Computed values

Formula  Symmetry  System  expt.  Theory  Remark  Electron work function [eV]
Rb2TcCl2I4  C2/m  (110) surface, 12.2 Å film  -  DFT-PBEsol  -  5.18
AlHf$_{4}$N$_{3}$(10-12)  P6$_{3}$/mmc, no. 194  -  -  DFT-PBEsol  -  3.30
CaScTaIr2  I-4m2  (100) surface, 6.5 Å film  -  optB88-vdW  -  3.95
HfWO4  P4/nmm  (100) surface, 7.1 Å film  -  DFT (r2SCAN)  doubtful: the cells may differ in a second way, such as a distortion that only some of them made, so their differences needn't come from the stated change  3.54
Be  P63/mmc  (0001) surface  work function = 5.1 eV (single crystal, (0001) face, photoelectric)  DFT (r2SCAN)  -  5.39
Co8RhS8  Fm-3m  (111) surface, ending in Rh over Co  -  DFT (r2SCAN)  -  3.96
ScAgGe(10-10)  P-62m, no. 189  top layer ScAgGe, then Ag  -  DFT (r2SCAN)  -  3.83
ScHfCoIr(100)  F-43m, no. 216  top layer CoIr, then ScHf  -  DFT (r2SCAN)  -  4.32
AgSnMnTe3  -  (001) film, about 9 Å thick (on the ordered crystal's own axes), with Se for the outermost Te  -  DFT (r2SCAN)  -  5.15
Mg$_{3}$Ag$_{4}$(110)  I4/mmm, no. 139  top layer Mg$_{3}$Ag$_{4}$, then Mg$_{3}$Ag$_{4}$  -  DFT (r2SCAN)  -  4.14
Sc$_{2}$Mn$_{3}$Fe(010)  Cmcm, no. 63  -  -  DFT (r2SCAN)  -  3.65
Mg$_{2}$Ga$_{2}$Al$_{3}$(100)  C2/m, no. 12  9.5-Å-thick slab  -  DFT (r2SCAN)  -  4.08
CeCu2Ge2  I4/mmm  (101) surface plane, top layer Cu, then Ge  -  DFT (r2SCAN)  -  4.73
Ga3NAsSb  Imm2  (010) surface, 9.8 Å film  -  hybrid DFT (HSE06)  -  3.84
Ni$_{3}$GaTe$_{2}$  -  2D form, bilayer, one layer rotated by 180°, Te directly above Te  -  rVV10  -  4.44
magnesium tetraboride(100)  Pnma, no. 62  top layer MgB, then 2 B  -  DFT (r2SCAN)  -  3.64
Pd4NiIn5  P4/mmm  (110) surface, 6.8 Å film  -  hybrid DFT (HSE06)  -  4.43
In2Se  Pnnm  (100) surface, ending in In over Se and In  -  r2SCAN+rVV10  -  4.28
Ho$_{2}$RuZn$_{3}$(10-11)  R-3m, no. 166  -  -  DFT (r2SCAN)  -  3.00
SrNiH$_{3}$(111)  Pm-3m, no. 221  non-spin-polarized  -  DFT (r2SCAN)  -  2.15
Mn$_{6}$GaSiC$_{2}$(110)  Fm-3m, no. 225  -  -  DFT (r2SCAN)  -  3.66
CaRu$_{2}$Ge$_{2}$(103)  I4/mmm, no. 139  top layer Ru, then Ge  -  DFT (r2SCAN)  -  4.33
InAuSb$_{2}$(11-20)  P3m1, no. 156  4.3-Å-thick slab  -  DFT-PBEsol  -  4.86
DyPdZn(0001)  P-62m, no. 189  top layer Dy$_{3}$Pd, then Pd$_{2}$Zn$_{3}$  -  DFT (r2SCAN)  -  3.30
platinum monosilicide(100)  P4/nmm, no. 129  top layer half a layer of PtSi, then PtSi  PtSi (Pnma): work function = 4.97 eV  DFT (r2SCAN)  -  5.03
RuPt$_{5}$(110)  P4/mmm, no. 123  7.7-Å-thick slab  -  vdW-DF-C09  -  5.62
Ca$_{2}$Au$_{3}$GaAl$_{4}$(001)  P-4m2, no. 115  top layer Ca, then Al  -  DFT (r2SCAN)  -  2.95
ordered CoGa$_{0.2}$Al$_{0.8}$(110)  P4/mmm, no. 123  4.0-Å-thick slab  -  hybrid DFT (HSE06)  doubtful  4.37
ScSiH(041)  Cmcm, no. 63  -  -  DFT (r2SCAN)  -  4.07
Eu2Rh5B4  Fmmm  (010) surface, ending in Eu2Rh over 2 B  -  DFT (r2SCAN)  -  3.20
HfTaSnSe$_{6}$  Cm, no. 8  2D form, 1-layer-thick film  -  rVV10  doubtful  5.48
CeOBiS$_{2}$(100)  P4/nmm, no. 129  4.0-Å-thick slab  -  DFT-PBEsol  -  3.84